Calculated properties

BiZnMgSbN₄ (Pc)
functional: MACE-MPA-0+D3(BJ) (machine-learned potential)
remark: doubtful: it relaxed to a cell whose proportions differ from the given one's by over 8%
volume of the conventional unit cell: 237.4 Å³
number of formula units Z: 2